Computed values

Co₂Ge₂Si [P3̄m1] | MACE-MPA-0 (machine-learned potential) | unit cell volume 65.26 Å³ | number of atoms in the cell 5 | volume per atom 13.05 Å³